First-principles data

Formula & Space group & Method & Bulk modulus [GPa] \\
\hline
monoclinic Y3ONSe2 & C2/m & r²SCAN & 80 \\